Simulation summary

La2ZnFeO6 [R-3] by r²SCAN+U -> d(log moment)/d(log volume) 0.19, bulk modulus B 167 GPa
VPdAu [I4mm] by DFT-r2SCAN -> d(log moment)/d(log volume) 1.37, bulk modulus B 154 GPa
trigonal barium cuprate [P3121] by DFT-r2SCAN -> d(log moment)/d(log volume) 0.12, bulk modulus B 87.9 GPa; vs experiment: BaCuO2 (Im-3m): bulk modulus = 114 GPa
hexagonal Ta6FeGa2 [P-62m] by DFT-r2SCAN -> d(log moment)/d(log volume) 13.8, bulk modulus B 203 GPa
LaCrTaO6 [P-31c] by r²SCAN+U -> d(log moment)/d(log volume) 0.32, bulk modulus B 150 GPa